First-principles data

| Crystal | Space group | Functional | Result |
|---|---|---|---|
| ZrBr2Cl2 | No. 65 | derived from perturbation theory for the dielectric response (r2SCAN) | greatest of the three principal refractive indices 2.11; largest principal Born effective charge of Zr 6.11 e |
| Ruddlesden-Popper Ba2ZrO4 | - | derived from perturbation theory for the dielectric response (r2SCAN) | greatest of the three principal refractive indices 2.06; largest principal Born effective charge of Zr 5.84 e |
| PbSe6Br2 | No. 12 | derived from perturbation theory for the dielectric response (r2SCAN) | greatest of the three principal refractive indices 2.55; mean Born dynamical charge on Pb 3.71 e |
| alpha-MoO3 | - | derived from perturbation theory for the dielectric response (r2SCAN) | greatest of the three principal refractive indices 2.40; largest principal Born effective charge of Mo 7.64 e |
| RbCdSbTe3 | No. 36 | derived from perturbation theory for the dielectric response (r2SCAN) | greatest of the three principal refractive indices 3.60; mean Born dynamical charge on Sb 5.07 e |
| PdSi3P4 | No. 121 | derived from perturbation theory for the dielectric response (r2SCAN) | greatest of the three principal refractive indices 4.17; mean Born dynamical charge on Pd -2.83 e |
| BiScTe3 | No. 12 | derived from perturbation theory for the dielectric response (r2SCAN) | greatest of the three principal refractive indices 4.06; mean Born dynamical charge on Bi 4.79 e |
| K2TlInTe4 | No. 121 | derived from perturbation theory for the dielectric response (r2SCAN) | greatest of the three principal refractive indices 3.25; mean Born dynamical charge on Tl 3.16 e |
| Rb2ZrBr6 | No. 225 | derived from perturbation theory for the dielectric response (r2SCAN) | greatest of the three principal refractive indices 1.85; largest principal Born effective charge of Zr 4.56 e |
| ScNiAs | No. 216 | derived from perturbation theory for the dielectric response (r2SCAN) | greatest of the three principal refractive indices 3.99; mean Born dynamical charge on Ni -2.48 e |
| KPb2SbTe4 | C2/m | derived from perturbation theory for the dielectric response (r2SCAN) | greatest of the three principal refractive indices 4.58; mean Born dynamical charge on Sb 7.23 e |
| In2S3 | Pbcn | derived from perturbation theory for the dielectric response (r2SCAN) | greatest of the three principal refractive indices 2.91; mean Born dynamical charge on In 3.88 e |